DFT results

LaCu₃S₃ (P-31m)
functional: DFT-r2SCAN
isochoric heat capacity (50 K): 58.8 J/(mol K)
isochoric heat capacity (100 K): 111.3 J/(mol K)
isochoric heat capacity (200 K): 151.9 J/(mol K)
isochoric heat capacity (298 K): 163.1 J/(mol K)
isochoric heat capacity (600 K): 171.5 J/(mol K)
isochoric heat capacity (1000 K): 173.6 J/(mol K)

Gd4Al4O11 (Pm)
functional: DFT-r2SCAN
isochoric heat capacity (50 K): 49 J/(mol K)
isochoric heat capacity (100 K): 129 J/(mol K)
isochoric heat capacity (200 K): 272 J/(mol K)
isochoric heat capacity (298 K): 353 J/(mol K)
isochoric heat capacity (600 K): 437 J/(mol K)
isochoric heat capacity (1000 K): 460 J/(mol K)

La₂Sc₂Ge₂O (I4/mmm)
functional: DFT-r2SCAN
energy above hull: 0.0 meV/atom
cohesive energy: 5.46 eV/atom
states at Fermi level: 0.40 per eV per atom
unenhanced Sommerfeld coefficient: 6.65 mJ/(mol K²)
density: 5.73 g/cm³

PbEuBr4 (R-3m)
functional: r²SCAN+rVV10
energy above hull: 52 meV/atom
cohesive energy: 3.54 eV/atom
states at Fermi level: 0.12 per eV per atom
unenhanced Sommerfeld coefficient: 1.68 mJ/(mol K²)
density: 5.33 g/cm³
formation energy with spin-orbit coupling: -1.591 eV/atom

Ba₃CoN₃ (P6₃/m)
functional: DFT-r2SCAN
energy above hull: 0.0 meV/atom
cohesive energy: 4.22 eV/atom
states at Fermi level: 0.15 per eV per atom
unenhanced Sommerfeld coefficient: 2.52 mJ/(mol K²)
density: 5.34 g/cm³

cubic K₂LiAlF₆
functional: DFT-r2SCAN
vibrational entropy (50 K): 12 J/(mol K)
vibrational entropy (100 K): 55 J/(mol K)
vibrational entropy (200 K): 151 J/(mol K)
vibrational entropy (298 K): 228 J/(mol K)
vibrational entropy (600 K): 386 J/(mol K)
vibrational entropy (1000 K): 509 J/(mol K)

SrAuZn₂Sn (I4mm)
functional: DFT-r2SCAN
energy above hull: 31 meV/atom
cohesive energy: 2.78 eV/atom
states at Fermi level: 0.31 per eV per atom
unenhanced Sommerfeld coefficient: 3.70 mJ/(mol K²)
density: 7.83 g/cm³
formation energy with spin-orbit coupling: -0.501 eV/atom

ZrFeAl₃ (Pnma)
functional: DFT-r2SCAN
energy above hull: 144 meV/atom
cohesive energy: 4.56 eV/atom
states at Fermi level: 0.40 per eV per atom
unenhanced Sommerfeld coefficient: 4.75 mJ/(mol K²)
density: 4.62 g/cm³

Sc₂RuP (Amm2)
functional: PBEsol+DMFT
electronic heat capacity coefficient γ: 5.868 mJ/(mol K²)

TiW5 (C2/m)
functional: PBEsol+DMFT
electronic heat capacity coefficient γ: 6.126 mJ/(mol K²)

Ba₂Pt₂Au (C2/c)
functional: DFT-r2SCAN
energy above hull: 57 meV/atom
cohesive energy: 4.59 eV/atom
states at Fermi level: 0.29 per eV per atom
unenhanced Sommerfeld coefficient: 3.35 mJ/(mol K²)
density: 11.01 g/cm³
formation energy with spin-orbit coupling: -0.778 eV/atom

YAg₄ (I4/m)
functional: DFT-r2SCAN
energy above hull: 15 meV/atom
cohesive energy: 3.33 eV/atom
states at Fermi level: 0.36 per eV per atom
unenhanced Sommerfeld coefficient: 4.20 mJ/(mol K²)
density: 8.96 g/cm³

RuC (P-6m2)
functional: PBEsol+DMFT
electronic heat capacity coefficient γ: 4.018 mJ/(mol K²)

Ni2FePdO6 (R3)
functional: r²SCAN+U
vibrational entropy (50 K): 6 J/(mol K)
vibrational entropy (100 K): 31 J/(mol K)
vibrational entropy (200 K): 103 J/(mol K)
vibrational entropy (298 K): 171 J/(mol K)
vibrational entropy (600 K): 322 J/(mol K)
vibrational entropy (1000 K): 443 J/(mol K)

Li₂Ta₃N₅ (C2/m)
functional: DFT-r2SCAN
energy above hull: 20 meV/atom
cohesive energy: 6.39 eV/atom
states at Fermi level: 0.15 per eV per atom
unenhanced Sommerfeld coefficient: 3.5 mJ/(mol K²)
density: 10.49 g/cm³
formation energy with spin-orbit coupling: -1.292 eV/atom

glassy Ni₅₇W₄₃
functional: DFT-r2SCAN
remark: a learned potential made the glass; some cells are partly ordered
states at Fermi level: 0.84 per eV per atom
bare Sommerfeld coefficient: 2.4 ×10⁻⁴ k_B/K per atom

TiTa₅C₃ (R3)
functional: PBEsol+DMFT
electronic heat capacity coefficient γ: 9.909 mJ/(mol K²)

AuSn₄ in which Fe and Pb respectively replace 2 of 4 Au and 2 of 16 Sn atoms
functional: DFT-r2SCAN
volume change on forming from the elements: -2.11 %
heat of formation: 0.0144 eV/atom
energy above competing phases: 0.066 eV/atom

CuMnO2 (C2/m)
functional: r²SCAN+U
vibrational entropy (50 K): 7.6 J/(mol K)
vibrational entropy (100 K): 24.8 J/(mol K)
vibrational entropy (200 K): 58.4 J/(mol K)
vibrational entropy (298 K): 86.4 J/(mol K)
vibrational entropy (600 K): 146.8 J/(mol K)
vibrational entropy (1000 K): 195.6 J/(mol K)

Mg₅NiAg₄ (P4/mmm)
functional: DFT-r2SCAN
energy above hull: 24 meV/atom
cohesive energy: 2.64 eV/atom
states at Fermi level: 0.35 per eV per atom
unenhanced Sommerfeld coefficient: 8.2 mJ/(mol K²)
density: 5.92 g/cm³

RbMg(CO₃)₂ (C2/c)
functional: DFT-r2SCAN
energy above hull: 77 meV/atom
cohesive energy: 5.29 eV/atom
states at Fermi level: 0.13 per eV per atom
unenhanced Sommerfeld coefficient: 3.0 mJ/(mol K²)
density: 2.86 g/cm³

ordered Al₁.₅Ga₀.₅O₃ (Cm)
functional: PET-OMAD-S (machine-learned potential)
mean linear thermal expansion coefficient at 300 K: 5.523 10⁻⁶/K
mean Grüneisen parameter at 300 K: 1.026
heat capacity at constant pressure at 300 K: 84.85 J/(mol K)
entropy at 298.15 K: 67.45 J/(mol K)

Fe₂PdMn₆ (C2/m), +0.8% (001) biaxial strain
functional: PBEsol+DMFT
remark: not the ground state
electronic heat capacity coefficient γ: 92.70 mJ/(mol K²)

CdZn₂O₃ (Cmc2₁)
functional: a learned potential, harmonic, at constant volume, without any electrons' part, on a structure that the potential relaxed and DFT didn't
harmonic heat capacity at 298 K by a learned potential: 120.6 J/(mol K)